DFT results

| compound | symmetry | method | energy per atom referenced to the R3m structure [meV atom⁻¹] |
|---|---|---|---|
| tetragonal ordered MgS0.5Te0.5 | I-42d | r2SCAN | -42.39 |